DFT results

Crystal	Symmetry	Functional	Result
ScHf3	P63/mmc	r2SCAN	C11 180 GPa; C12 52.5 GPa; C13 54.1 GPa; C33 177 GPa; C44 57.8 GPa
InAg₂AsSe₄	P1	r²SCAN+rVV10	C11 48.1 GPa; C12 28.6 GPa; C13 28.3 GPa; C22 71.7 GPa; C23 37.4 GPa; C33 77.5 GPa
ScY₃Si₂C	Immm	r2SCAN	C11 198 GPa; C12 27.0 GPa; C13 43.0 GPa; C22 205 GPa; C23 30.5 GPa; C33 181 GPa
LaCaB₁₂	P4/mmm	r2SCAN	C11 471 GPa; C12 18.0 GPa; C13 17.1 GPa; C33 467 GPa; C44 69.5 GPa; C66 73.6 GPa
AlGa₂AsSe₃	Cm	r²SCAN+rVV10	C44 35.0 GPa; C55 24.6 GPa; C66 18.6 GPa; C15 -1.2 GPa; C25 4.8 GPa; C35 -12.6 GPa
Ba3Cd2As4	C2/m	r²SCAN+rVV10	C11 88.6 GPa; C12 25.7 GPa; C13 22.2 GPa; C22 82.4 GPa; C23 37.7 GPa; C33 75.0 GPa
FeMn₅MgO₁₂	P1	r²SCAN+U+rVV10	C11 330 GPa; C12 88.9 GPa; C13 27.3 GPa; C22 314 GPa; C23 25.9 GPa; C33 76.7 GPa
Bi₅Y₆Te	C2/m	r²SCAN+rVV10	C44 53.0 GPa; C55 53.0 GPa; C66 39.4 GPa; C15 -19.3 GPa; C25 19.0 GPa; C35 -0.1 GPa
Te2Se	P63mc	r²SCAN+rVV10	C11 67.7 GPa; C12 23.9 GPa; C13 15.4 GPa; C33 30.5 GPa; C44 9.1 GPa
MoFe2B4	Immm	r2SCAN	C44 175 GPa; C55 211 GPa; C66 216 GPa
Li₂SiO₃	Cmc2₁	r2SCAN	C11 159 GPa; C12 46.8 GPa; C13 47.4 GPa; C22 141 GPa; C23 47.1 GPa; C33 158 GPa
Y₆Te₂Se	C2/m	r²SCAN+rVV10	C11 75.7 GPa; C12 50.5 GPa; C13 41.3 GPa; C22 115 GPa; C23 43.0 GPa; C33 108 GPa
In₅Ti₄Hf	P4/mmm	r2SCAN	C11 191 GPa; C12 38.8 GPa; C13 66.5 GPa; C33 138 GPa; C44 77.8 GPa; C66 36.9 GPa
Sc₈CAs₃S₃	R3̄m	r2SCAN	C11 162 GPa; C12 42.5 GPa; C13 55.9 GPa; C33 159 GPa; C44 73.6 GPa; C14 -15.1 GPa
C₉H₁₅CoNO₇P₂	Cc	r²SCAN+rVV10	C46 -3.8 GPa
VFeNiPt	I-4m2	r2SCAN	C11 270 GPa; C12 170 GPa; C13 151 GPa; C33 282 GPa; C44 119 GPa; C66 149 GPa